Formula	Symmetry	Functional	Remark	Net moment [μB/atom]
PbTaSe$_{2}$	P$\bar{6}$m2, No. 187	r2SCAN+rVV10	-	0.0
BaPr$_{4}$Pt$_{5}$	Cmcm, No. 63	r2SCAN+rVV10	4f moments left out	0.0